DFT (r2SCAN) run on Rb₂KCdH₅ (#140) finished: electron effective mass m_n* (density of states) = 0.58 mₑ, effective density of states in the conduction band at room temperature = 1.1e+19 per cm³, energy difference between the first and second conduction bands = 0.05 eV, hole eff. mass = 1.7 mₑ, density of states effective mass of holes = 1.6 mₑ, valence band effective density of states N_v at room temperature = 5e+19 per cm³
DFT (r2SCAN) run on amorphous Ga₂₀.₂Sn₁₃.₇Zn₄.₂O₆₁.₉ (remark: a learned potential made the glass) finished: total dielectric constant (electronic + ionic) = 13.636
hybrid DFT (HSE06) run on Lu₂TeS₂ (#71) finished: computed electronic band gap = 2.41 eV
DFT (r2SCAN) run on Sc₂NiSn₆ (#65) finished: avg. Bader charge (Sc) = 1.44 e, avg. Bader charge (Ni) = -0.54 e, avg. Bader charge (Sn) = -0.39 e
r2SCAN+rVV10 run on Pt₂SnBi₂ (#11) finished: V_zz at the Sn nucleus = 16.3 ×10²¹ V/m², η of the EFG at Sn = 0.16
DFT (r2SCAN) run on Nb7B6C3 (Cmmm), (001) surface, ending in Nb2B6C over Nb5C2 and, on the other side, ending in Nb5C2 over Nb2B6C finished: average surface formation energy = 3.49 J/m², average of the principal surface stresses (mean of both faces, tension positive) = 1.5 N/m
DFT (r2SCAN) run on Cu₂CdO₄ (#141) finished: position of the strongest infrared absorption band = 600 cm^-1, I_IR of the strongest band = 2230 km/mol, total infrared absorption intensity = 3095 km/mol, maximum polar LO phonon wavenumber = 698 cm^-1
hybrid DFT (HSE06) run on KAg₁₁V₄O₁₆ (#61) finished: computed electronic band gap = 2.37 eV
r2SCAN+rVV10 run on ordered TlTe₀.₅S₁.₅ (#62) finished: max. phonon frequency = 349 cm^-1, DOS-weighted average phonon frequency ω_av = 128 cm^-1, equivalent Debye temperature for the first phonon frequency moment = 245 K, largest gap in the phonon spectrum = 82 cm^-1, zero-point vibrational energy = 23.8 meV atom⁻¹, c_V(298 K) = 0.226 J/(g K)
DFT (r2SCAN) run on Ba₂ScPd₄Sb₃ (#115) finished: mean atomic volume = 24.2 A^3/atom
r2SCAN+U run on Rb₂TlNiF₆ (#148) finished: average electron effective mass = 1.10 mₑ
r2SCAN+U run on NaCu(SO4)F (C2/c) finished: number of electrons in occupied 2p states per F atom = 5.7, DOS-weighted average of E − E_VBM over occupied F 2p states = -3.70 eV